Calculated properties

## orthorhombic F$_{3}$NbO [P2$_{1}$2$_{1}$2$_{1}$]
r2SCAN results
electrons per atom (filled shells, Nb 4d): 2.3
band centre from the valence band top (filled shells, Nb 4d): -3.44 eV
electrons per atom (filled shells, O 2p): 4.7
band centre from the valence band top (filled shells, O 2p): -1.58 eV
electrons per atom (filled shells, F 2p): 5.5
band centre from the valence band top (filled shells, F 2p): -2.45 eV

## triclinic C$_{32}$H$_{36}$Al$_{2}$Cl$_{2}$CrN$_{2}$S$_{2}$ [P-1]
r2SCAN+rVV10 results
electrons per atom (filled shells, Al 3p): 1.0
band centre from the valence band top (filled shells, Al 3p): -3.29 eV
electrons per atom (filled shells, C 2p): 2.9
band centre from the valence band top (filled shells, C 2p): -4.74 eV
electrons per atom (filled shells, S 3p): 3.9
band centre from the valence band top (filled shells, S 3p): -3.33 eV

## monoclinic S$_{4}$SnZr [C2/m]
r2SCAN+rVV10 results
electrons per atom (filled shells, Zr 4d): 2.5
electrons per atom (filled shells, Sn 5s): 1.2
band centre from the valence band top (filled shells, Sn 5s): -8.05 eV
electrons per atom (filled shells, Sn 5p): 2.0
electrons per atom (filled shells, S 3p): 4.6
band centre from the valence band top (filled shells, S 3p): -2.20 eV

## orthorhombic Al$_{3}$Fe$_{2}$Sr [Cmcm]
r2SCAN results
electrons per atom (filled shells, Fe 3d): 6.8
band centre from the Fermi level (filled shells, Fe 3d): -2.54 eV
electrons per atom (filled shells, Al 3p): 2.6
band centre from the Fermi level (filled shells, Al 3p): -2.86 eV

## BaIn2Te4 [I4/m]
r2SCAN+rVV10 results
electrons per atom (filled shells, Ba 5p): 6.0
band centre from the valence band top (filled shells, Ba 5p): -13.51 eV
electrons per atom (filled shells, In 5s): 1.1
band centre from the valence band top (filled shells, In 5s): -5.56 eV
electrons per atom (filled shells, In 5p): 1.8
electrons per atom (filled shells, Te 5s): 1.8

## orthorhombic Al$_{3}$Cu$_{2}$FeSc$_{2}$Zr [Amm2]
r2SCAN results
electrons per atom (filled shells, Sc 3d): 1.8
band centre from the Fermi level (filled shells, Sc 3d): -1.70 eV
electrons per atom (filled shells, Zr 4d): 3.2
band centre from the Fermi level (filled shells, Zr 4d): -1.72 eV
electrons per atom (filled shells, Fe 3d): 6.8
band centre from the Fermi level (filled shells, Fe 3d): -2.15 eV

## monoclinic Hf$_{3}$Ni$_{2}$Zr$_{2}$ [C2/m]
r2SCAN results
electrons per atom (filled shells, Hf 5d): 3.1
band centre from the Fermi level (filled shells, Hf 5d): -2.01 eV
electrons per atom (filled shells, Zr 4d): 3.1
band centre from the Fermi level (filled shells, Zr 4d): -1.57 eV
electrons per atom (filled shells, Ni 3d): 8.8
band centre from the Fermi level (filled shells, Ni 3d): -2.67 eV

## monoclinic AuPd$_{6}$Zn$_{3}$ [P2$_{1}$/m]
r2SCAN results
electrons per atom (filled shells, Pd 4d): 9.5
band centre from the Fermi level (filled shells, Pd 4d): -2.62 eV
electrons per atom (filled shells, Au 5d): 9.7
band centre from the Fermi level (filled shells, Au 5d): -3.98 eV
electrons per atom (filled shells, Zn 3d): 10
band centre from the Fermi level (filled shells, Zn 3d): -7.13 eV

## rhombohedral Ag$_{4}$MgSn$_{2}$Sr [R-3m]
r2SCAN results
electrons per atom (filled shells, Ag 4d): 9.9
band centre from the Fermi level (filled shells, Ag 4d): -5.38 eV
electrons per atom (filled shells, Sn 5s): 1.7
band centre from the Fermi level (filled shells, Sn 5s): -7.58 eV
electrons per atom (filled shells, Sn 5p): 3.6
band centre from the Fermi level (filled shells, Sn 5p): -2.70 eV

## triclinic Ag$_{4}$P$_{3}$Se$_{4}$ [P-1]
r2SCAN results
electrons per atom (filled shells, Ag 4d): 9.8
band centre from the valence band top (filled shells, Ag 4d): -3.82 eV
electrons per atom (filled shells, P 3p): 3.3
electrons per atom (filled shells, Se 4p): 4.5
band centre from the valence band top (filled shells, Se 4p): -2.89 eV

## monoclinic AlBH$_{3}$NaO$_{10}$P$_{2}$ [C2/c]
r2SCAN results
electrons per atom (filled shells, Al 3p): 0.7
band centre from the valence band top (filled shells, Al 3p): -4.91 eV
electrons per atom (filled shells, H 1s): 0.4
band centre from the valence band top (filled shells, H 1s): -6.72 eV
electrons per atom (filled shells, B 2p): 1.1
band centre from the valence band top (filled shells, B 2p): -6.29 eV

## Pd2SnTe [P-6m2]
r2SCAN results
electrons per atom (filled shells, Te 5s): 1.8
band centre from the Fermi level (filled shells, Te 5s): -12.00 eV
electrons per atom (filled shells, Te 5p): 4.2
band centre from the Fermi level (filled shells, Te 5p): -3.77 eV

## tetragonal Ca$_{2}$InPt$_{4}$Si$_{3}$ [P-4m2]
r2SCAN results
electrons per atom (filled shells, Pt 5d): 9.1
band centre from the Fermi level (filled shells, Pt 5d): -4.04 eV
electrons per atom (filled shells, In 5s): 1.2
band centre from the Fermi level (filled shells, In 5s): -6.36 eV
electrons per atom (filled shells, In 5p): 2.3
band centre from the Fermi level (filled shells, In 5p): -3.93 eV

## monoclinic Al$_{2}$Au$_{3}$Zr$_{2}$ [C2/m]
r2SCAN results
electrons per atom (filled shells, Zr 4d): 3.1
band centre from the Fermi level (filled shells, Zr 4d): -2.04 eV
electrons per atom (filled shells, Au 5d): 9.6
band centre from the Fermi level (filled shells, Au 5d): -5.58 eV
electrons per atom (filled shells, Al 3p): 2.6
band centre from the Fermi level (filled shells, Al 3p): -3.55 eV

## PrRu4B4 [I41/acd]
r2SCAN results
electrons per atom (filled shells, Pr 5d): 2.1
band centre from the Fermi level (filled shells, Pr 5d): -2.96 eV
electrons per atom (filled shells, Ru 4d): 7.2
band centre from the Fermi level (filled shells, Ru 4d): -2.71 eV
electrons per atom (filled shells, B 2p): 2.4
band centre from the Fermi level (filled shells, B 2p): -4.03 eV

## orthorhombic BaLa$_{14}$Y [Amm2]
r2SCAN results
electrons per atom (filled shells, Ba 5p): 5.8
band centre from the Fermi level (filled shells, Ba 5p): -13.84 eV
electrons per atom (filled shells, La 5d): 2.3
band centre from the Fermi level (filled shells, La 5d): -0.94 eV
electrons per atom (filled shells, La 4f): 0.1
band centre from the Fermi level (filled shells, La 4f): -0.64 eV

## triclinic BaS$_{16}$V$_{10}$ [P-1]
r2SCAN results
electrons per atom (filled shells, Ba 5p): 6.0
band centre from the Fermi level (filled shells, Ba 5p): -13.42 eV
electrons per atom (filled shells, V 3d): 3.7
band centre from the Fermi level (filled shells, V 3d): -2.24 eV
electrons per atom (filled shells, S 3p): 4.7
band centre from the Fermi level (filled shells, S 3p): -3.66 eV

## hexagonal Al$_{3}$NiPdRhZr$_{3}$ [P-6]
r2SCAN results
electrons per atom (filled shells, Zr 4d): 3.0
band centre from the Fermi level (filled shells, Zr 4d): -2.40 eV
electrons per atom (filled shells, Ni 3d): 8.9
band centre from the Fermi level (filled shells, Ni 3d): -2.22 eV
electrons per atom (filled shells, Rh 4d): 8.3
band centre from the Fermi level (filled shells, Rh 4d): -3.24 eV

## tetragonal Fe$_{2}$SiTi [P4/mmm]
r2SCAN results
electrons per atom (filled shells, Fe 3d): 7.1
band centre from the Fermi level (filled shells, Fe 3d): -2.43 eV
electrons per atom (filled shells, Ti 3d): 3.0
band centre from the Fermi level (filled shells, Ti 3d): -3.16 eV
electrons per atom (filled shells, Si 3p): 3.0
band centre from the Fermi level (filled shells, Si 3p): -5.01 eV

## GaVF4 [C2/c]
r2SCAN+U results
electrons per atom (filled shells, Ga 4s): 1.8
band centre from the valence band top (filled shells, Ga 4s): -1.87 eV
electrons per atom (filled shells, Ga 4p): 0.5
band centre from the valence band top (filled shells, Ga 4p): -3.99 eV
electrons per atom (filled shells, V 3d): 2.9
band centre from the valence band top (filled shells, V 3d): -2.43 eV

## hexagonal Ba$_{10}$Bi$_{3}$Sb$_{3}$ [P-62m]
r2SCAN+rVV10 results
electrons per atom (filled shells, Ba 5p): 6.0
band centre from the valence band top (filled shells, Ba 5p): -14.23 eV
electrons per atom (filled shells, Bi 6s): 1.8
band centre from the valence band top (filled shells, Bi 6s): -10.11 eV
electrons per atom (filled shells, Bi 6p): 4.9
band centre from the valence band top (filled shells, Bi 6p): -1.63 eV

## NaSrMnBr5 [C2/c]
r2SCAN+U+rVV10 results
electrons per atom (filled shells, Mn 3d): 5.2
band centre from the valence band top (filled shells, Mn 3d): -2.83 eV
electrons per atom (filled shells, Br 4p): 5.7
band centre from the valence band top (filled shells, Br 4p): -1.38 eV

## orthorhombic Al$_{5}$LaRh$_{2}$ [Immm]
r2SCAN results
electrons per atom (filled shells, La 5d): 2.1
band centre from the Fermi level (filled shells, La 5d): -2.24 eV
electrons per atom (filled shells, La 4f): 0.2
band centre from the Fermi level (filled shells, La 4f): -1.53 eV
electrons per atom (filled shells, Rh 4d): 8.5
band centre from the Fermi level (filled shells, Rh 4d): -3.06 eV

## orthorhombic AuBaFSe [Cmme]
r2SCAN results
electrons per atom (filled shells, F 2p): 5.7
band centre from the valence band top (filled shells, F 2p): -5.17 eV